- interface between amorphous Sc0.9Al0.1O1.5 and Ge: r2SCAN with hybrid band edges (remark: a learned potential made the glass; this method failed its lab check) electron barrier 2.699 eV, hole barrier 2.643 eV
- ScPt3/Si (111) metal-semiconductor junction: r2SCAN with HSE06 band edges (remark: this method failed its lab check) electron barrier 0.77 eV, hole barrier 0.34 eV
- P63/mmc NiSb(10-11) on P4/nmm AgLaOS(001), fit 3: r2SCAN+rVV10 with HSE06 band edges (remark: this method failed a lab check: a barrier's change between two metals on one substrate) electron barrier 1.61 eV, hole barrier 0.788 eV